Computed values

In3GaP3Sb (space group R3m), -1.5% uniaxial strain along [1-100] by GGA-PBEsol => E<sub>strain</sub> 1.563 meV per atom, uniaxial tensile stress (negative in compression) -1.283 GPa
Ti<sub>4</sub>Pt<sub>4</sub>In<sub>2</sub>BiSb (space group I-4), +1.5% uniaxial strain along [110] by GGA-PBEsol => E<sub>strain</sub> 2.022 meV per atom, uniaxial tensile stress (negative in compression) 2.204 GPa
Cd<sub>4</sub>GeSiO<sub>8</sub> (space group P2/m), +1.6% biaxial strain in the (010) plane by PET-MAD-S 1.6 (machine-learned potential) => E<sub>strain</sub> 6.553 meV per atom, avg. in-plane stress (+ = tension) 5.763 GPa
Ti<sub>2</sub>CuAg<sub>3</sub> (space group P-6m2), -1.5% biaxial strain in the (11-20) plane by EAM (force field) => E<sub>strain</sub> 4.517 meV per atom, avg. in-plane stress (+ = tension) -2.968 GPa
B20 PtAl (space group P213), +2.4% uniaxial strain along [111] by MEAM (force field) => E<sub>strain</sub> 3.574 meV per atom, uniaxial tensile stress (negative in compression) 3.062 GPa
Cs<sub>4</sub>Ca<sub>2</sub>Te<sub>3</sub>S (space group Cm), +3% shear strain between [001] and [010] by LDA => E<sub>strain</sub> 0.213 meV per atom, shear stress τ 0.102 GPa
rutile MgF<sub>2</sub>, +1% biaxial strain in the (110) plane by TM => E<sub>strain</sub> 1.136 meV per atom, avg. in-plane stress (+ = tension) 2.579 GPa
antiperovskite La<sub>3</sub>InO (space group Pm-3m), +0.75% uniaxial strain along [110] by SevenNet-l3i5 (machine-learned potential) => E<sub>strain</sub> 0.219 meV per atom, uniaxial tensile stress (negative in compression) 0.348 GPa
InS (space group Pnnm), +1% biaxial strain in the (100) plane, other dimensions held by r²SCAN => E<sub>strain</sub> 1.581 meV per atom, avg. in-plane stress (+ = tension) 0.995 GPa
HfTiMo2O10 (space group P-1), +2.4% uniaxial strain along [001] by GGA-PBEsol => E<sub>strain</sub> 6.279 meV per atom, uniaxial tensile stress (negative in compression) 5.327 GPa
YCuSnSe<sub>2</sub>S (space group Cc), +2.4% biaxial strain in the (100) plane, other dimensions held by r²SCAN => E<sub>strain</sub> 8.064 meV per atom, avg. in-plane stress (+ = tension) 2.111 GPa
ZrSSe (space group P3m1), +2% biaxial strain in the (0001) plane by r2SCAN+D3(BJ) => E<sub>strain</sub> 8.628 meV per atom, avg. in-plane stress (+ = tension) 2.836 GPa
MgLa<sub>3</sub>O (space group Pm-3m), -1% uniaxial strain along [001] by MACE-MPA-0 (machine-learned potential) => E<sub>strain</sub> 0.508 meV per atom, uniaxial tensile stress (negative in compression) -0.609 GPa
fluorite ThO<sub>2</sub>, -2.25% uniaxial strain along [111] by PET-MAD-S 1.6+D3(BJ) (machine-learned potential) => E<sub>strain</sub> 3.393 meV per atom, uniaxial tensile stress (negative in compression) -3.069 GPa
ZnNbF6 (space group Fm-3m), -1.5% biaxial strain in the (001) plane, other dimensions held by PET-MAD-S 1.6 (machine-learned potential) => E<sub>strain</sub> 5.387 meV per atom, avg. in-plane stress (+ = tension) -3.858 GPa
In<sub>2</sub>Cu<sub>3</sub>SnSb<sub>3</sub> (space group Cm), +1.5% uniaxial strain along [010] by r²SCAN (remark: doubtful: the k-mesh, or the interpolation on it, may be too coarse) => E<sub>strain</sub> 0.349 meV per atom, uniaxial tensile stress (negative in compression) 0.155 GPa
SnBi<sub>2</sub>ZrO<sub>6</sub> (space group R3), +4.5% shear strain between [0001] and [1-100] by GGA-PBEsol => E<sub>strain</sub> 2.214 meV per atom, shear stress τ 1.043 GPa
Zr<sub>2</sub>Al (space group I4/mcm), +3% uniaxial strain along [100] by EAM (force field) => E<sub>strain</sub> 0.082 meV per atom, uniaxial tensile stress (negative in compression) -0.042 GPa
Ta<sub>3</sub>VMn<sub>4</sub>Co<sub>8</sub> (space group Pm-3m), +1.5% biaxial strain in the (111) plane, other dimensions held by CHGNet 0.3.0 (machine-learned potential) => E<sub>strain</sub> 7.113 meV per atom, avg. in-plane stress (+ = tension) 5.769 GPa
MgZrPt<sub>4</sub>Ga<sub>2</sub> (space group Amm2), +3% biaxial strain in the (001) plane, other dimensions held by r²SCAN (remark: doubtful) => E<sub>strain</sub> 31.80 meV per atom
SnGe<sub>4</sub>Te<sub>5</sub> (space group Cm), +1% uniaxial strain along [100] by GGA-PBEsol => E<sub>strain</sub> 0.375 meV per atom, uniaxial tensile stress (negative in compression) 0.485 GPa
orthorhombic Bi<sub>2</sub>Se<sub>3</sub>, +1.5% biaxial strain in the (001) plane by MACE-MPA-0 (machine-learned potential) => E<sub>strain</sub> 1.793 meV per atom, avg. in-plane stress (+ = tension) 0.616 GPa
ZrSe<sub>5</sub> (space group Cmcm), -2.4% uniaxial strain along [001] by rVV10 => E<sub>strain</sub> 3.375 meV per atom, uniaxial tensile stress (negative in compression) -1.676 GPa
Au (space group Fm-3m), +2% uniaxial strain along [110] by GGA-PBEsol (remark: doubtful) => E<sub>strain</sub> 1.355 meV per atom